Computed values

When a neutral Ca self-interstitial in Ca$_{6}$VO$_{8}$ [I4/mmm, #139] (30-atom cell) is calculated with DFT-PBEsol, the largest shift of a host atom is 0.311 Å.